We ran PBE0 on Cl on O's site next to a vacancy of Al in α-Al2O3 (R-3c) (remark: Cl_O–v_Al(+2) can rearrange into a lower defect; Cl_O–v_Al can rearrange into a lower defect) and found that its E(2+/+) - E_VBM is 1.33 eV.

When SrWO4 (P2/c) is calculated with PET-OMAD-S (machine-learned potential), the volume is 14 Å3/atom.

When Fr2NaLiSe2 (P-4m2) is calculated with TASK, the calculated Eg (direct) is 4.301 eV.

We ran r2SCAN on Sr2LaGaS5 (Pnma) and found that its heat of formation is -2.0 eV/atom.

When neutral antisite boron on the mercury sublattice in HgB2SnO6 (R-3) (supercell size: 40 atoms) is calculated with r2SCAN, the calculated largest energy gap near the Fermi level is 2.296 eV and the calculated highest occupied to lowest unoccupied eigenvalue gap is 0.000 eV.

We ran rVV10 on CdI2-type TiCl2 (P-3m1) (remark: in its own antiferromagnetic order) and found that its net magnetic moment μ is 0.0 Bohr magnetons per atom.

When CoPS (Pmn2_1) (under uniaxial strain of -2% in the [100] direction) is calculated with PBEsol (remark: without LO-TO splitting), the highest phonon wavenumber at q = 0 (without LO–TO splitting) is 466 cm^-1.

When BiScO3 (Pnma) (at 300 K) is calculated with r2SCAN, the 3rd-order/2nd-order force ratio in percent for thermal displacements with classical statistics is 16, the percentage contribution of four-phonon processes to the scattering of heat-carrying phonons is 21 and the wave-like tunneling share of κL in percent is 20.

We ran r²SCAN+U on FeNb2O6 (P4_2/mnm) and found that its heat of formation is -2.7 eV/atom.

We ran r2SCAN on NbVNi2 (P4/mmm) and found that its resistivity–mean free path product along the worst axis is 6.86 ×10⁻¹⁶ Ω m².

When ZrSi2O6 (C2/c) (partner: Zn(0001), face: (1 1 0)) is calculated with r²SCAN with HSE06's edges, the n-SBH for contact with Zn(0001) (r2SCAN, VBM and CBM from HSE06) is 2.52 eV and the p-type Schottky barrier height with Zn(0001) (r2SCAN with HSE06 band edges) is 4.26 eV.

When MgTaRhIr (F-43m) is calculated with r2SCAN, the real dielectric function ε1(633 nm) is 5.8 and the ε2 at 633 nm is 19.